formula; symmetry; method; remark; result
MgGa2S4; P-3m1; r2SCAN+rVV10; -; total magnetic moment 0.00 μB/formula unit
SnTaO3; No. 227; DFT (r2SCAN); -; net magnetic moment 0.00 μB/formula unit
Sr2GeTcO6; P21/c; DFT (r2SCAN); -; magnetic moment per formula unit 0.00 μB
Gd2OsB6; No. 51; DFT-PBE; -; total magnetic moment per formula unit 14.00 μB
Pb2HfSe4; No. 55; HSE06+D3; -; net moment per formula unit 0.00 μB
Zr2TiMnAl3; No. 183; LDA+SOC; another spin order may be lower; total spin moment per formula unit 1.55 μB
Hf2WVO8; No. 65; BLYP; another spin order may be lower; total spin moment 3.00 μB/formula unit
Nd5GaTe4; I4/m; r2SCAN+rVV10; 4f moments left out; net moment 0.00 μB/formula unit
Ni4SnAs10; No. 160; DFT-PBE; -; magnetic moment per formula unit 0.00 μB
Cu3MnGa2Se6; Fdd2; DFT (r2SCAN); -; total spin moment per formula unit 4.00 μB
NiPtF6; No. 148; DFT (r2SCAN); -; magnetic moment per formula unit 2.0 μB
Y2Mg4C3Se; No. 166; DFT (r2SCAN); -; magnetic moment 0.00 μB/formula unit